DFT results

compound & space group & method & result \\
\hline
CoPd2Se6 & C2/m & r2SCAN+rVV10 & hull distance 52 meV atom⁻¹; cohesive energy (E_coh) 3.63 eV per atom; total density of states (TDOS) at EF 0.27 per eV per atom; γ_bare 5.67 mJ/(mol K²); density 6.62 g cm⁻³ \\
Hf2Zr3Rh3 & Immm & DFT (r2SCAN) & hull distance 100 meV atom⁻¹; cohesive energy (E_coh) 6.37 eV per atom; total density of states (TDOS) at EF 0.90 per eV per atom; γ_bare 16.88 mJ/(mol K²); density 10.46 g cm⁻³; energy of formation including the spin-orbit interaction -0.603 eV per atom \\
Y2ZrRhPt2Zn3 & Amm2 & DFT (r2SCAN) & hull distance 59 meV atom⁻¹; cohesive energy (E_coh) 4.78 eV per atom; total density of states (TDOS) at EF 0.61 per eV per atom; γ_bare 12.87 mJ/(mol K²); density 9.48 g cm⁻³; energy of formation including the spin-orbit interaction -0.871 eV per atom \\
HfNbS2Te2 & Cm & PBEsol+DMFT & γ 7.500 mJ/(mol K²) \\